Within DFT-HSE06, RbSc2Te4Tl in P-6m2, no. 187 is found to have a volume of the unit cell (Z = 1) of 263.9 Å³.
BaCa2PSb in P4mm, no. 99 was studied in DFT (LDA), where its volume of the unit cell equals 177.5 Å³ and its number of atoms in the cell equals 5.
GeTiV in P4/nmm, no. 129 was studied in MS0, where its volume of the unit cell equals 88.88 Å³ and its number of formula units Z equals 2.
Within DFT-r2SCAN, As2Ca3H4Zn2 in I4/mmm, no. 139 is found to have a volume of the unit cell of 350.7 Å³, a number of atoms in the cell of 22 and a volume per atom of 15.94 Å³.